Calculated properties

trigonal magnesium bromide (0001) grown on orthorhombic lead bromide (001)
functional: r2SCAN+rVV10
interfacial work of separation: 0.164 J/m^2
shortest interatomic distance across the interface: 3.41 Å
interface dipole potential: -0.0301 eV